We ran rVV10 on WMoTe4 [P-6m2] and found that its unit cell volume (6 atoms) is 159.6 Å³.

We ran r2SCAN on Ta3NbRu2 [Amm2] and found that its volume of the conventional unit cell is 197.9 Å³ and its number of formula units Z is 2.

When hexagonal La₂O₃ is calculated with PBE+D3(BJ), the volume of the unit cell (5 atoms) is 81.79 Å³.

We ran r2SCAN on Mg2Ni9O13 [Cm] and found that its volume of the unit cell (Z = 2) is 436.3 Å³.

We ran PET-OMAD-S (machine-learned potential) on Ti₂Ge [I4/mmm] and found that its unit cell volume is 93.49 Å³ and its number of formula units Z is 2.

We ran r2SCAN on Nd₂Ni₂Ga [Immm] and found that its unit cell volume is 196.2 Å³ and its number of atoms in the cell is 10.

When BaZnOS [Cmcm] is calculated with PBE+D3, the unit cell volume (Z = 4) is 307.4 Å³.

When rutile NiF₂ [P4₂/mnm] is calculated with r2SCAN, the unit cell volume (6 atoms) is 66.36 Å³ and the volume per atom is 11.06 Å³.

We ran PET-OMat-S (machine-learned potential) on Zr₆AlSiC₄ [P6̄m2] and found that its unit cell volume is 187.5 Å³ and its number of formula units Z is 1.

We ran r2SCAN on Mg₁₄MnAl [Amm2] and found that its conventional cell volume (32 atoms) is 686.7 Å³ and its volume per atom is 21.46 Å³.

We ran SevenNet-l3i5 (machine-learned potential) on LaIrRhSb₂ [P4/nmm] and found that its unit cell volume (10 atoms) is 222.2 Å³ and its volume per atom is 22.22 Å³.

When ordered Nb₀.₅Ta₀.₅C [P4/mmm] is calculated with LDA, the volume of the conventional unit cell is 43.74 Å³, the number of atoms in the cell is 4 and the volume per atom is 10.93 Å³.

We ran PBE on Ni2Cu3Al3 [P-6m2] and found that its conventional cell volume (Z = 1) is 106.5 Å³.

When ordered Cd₀.₅Mg₀.₅Te [P3m1] is calculated with LDA, the unit cell volume is 133.5 Å³, the number of atoms in the cell is 4 and the volume per atom is 33.36 Å³.

We ran r2SCAN on PbFCl-type EuOCl and found that its volume of the unit cell (Z = 2) is 106.8 Å³.

We ran PBEsol on Cs₂AgCuO₂ [C2/m] and found that its volume of the unit cell is 326.8 Å³ and its number of atoms in the cell is 12.